Calculated properties

compound & space group & method & mean distance d_avg of the 6 nearest atoms from the Ba site [Å] \\
\hline
SnCaBa2Te4 & P2/m, #10 & DFT-PBEsol & 3.429 \\